Cu$_2$Rh$_2$TaW (space group Imm2, No. 44) by PET-OMat-S (machine-learned potential) => conventional cell volume (Z = 2) 171.0 Å³, volume per atom 14.25 Å³
FeO$_4$Os (space group I4$_1$md, No. 109) by r²SCANh => volume of the unit cell 253.0 Å³, number of atoms in the cell 24
GaHS (space group P-6m2, No. 187) by r2SCAN meta-GGA => unit-cell volume 36.00 Å³, number of atoms in the cell 3, volume per atom 12.00 Å³
Sb2O3 (space group Fd-3m) by SCAN => cell volume 1423 Å³, number of atoms in the cell 80, volume per atom 17.79 Å³